[r2SCAN+rVV10] a-(HfO2)0.71(La2O3)0.232(Ta2O5)0.058 (remark: a learned potential made the glass): Cahill minimum lattice thermal conductivity at 300 K = 0.78 W m-1 K-1, κ_min (Cahill-Pohl, high-T limit) = 0.85 W m-1 K-1, longitudinal sound velocity = 4.34 km/s, shear sound velocity = 2.23 km/s